First-principles data

rhombohedral ordered Sc0.25In0.5Al0.25N (R3m), (0001) in-plane biaxial strain of +1% by r2SCAN → elastic strain energy 3.102 meV atom⁻¹, average in-plane normal stress (+ tensile, − compressive) 4.675 GPa
Pt3Ag5 (Cmmm), +6.75% shear strain between [100] and [010] by PET-MAD-S 1.6 (machine-learned potential) → elastic strain energy 14.05 meV atom⁻¹, shearing stress (τ) 4.218 GPa
berndtite (SnS2) (P-3m1), under biaxial strain of -4.5% in the (0001) plane, other dimensions fixed by rev-vdW-DF2 → elastic strain energy 50.99 meV atom⁻¹, average in-plane normal stress (+ tensile, − compressive) -8.600 GPa
orthorhombic In3S4 (Cmmm), -2% uniaxial deformation along [010] by PET-MAD-S 1.6 (machine-learned potential) → elastic strain energy 3.196 meV atom⁻¹, axial stress under uniaxial loading (tensile positive) -2.312 GPa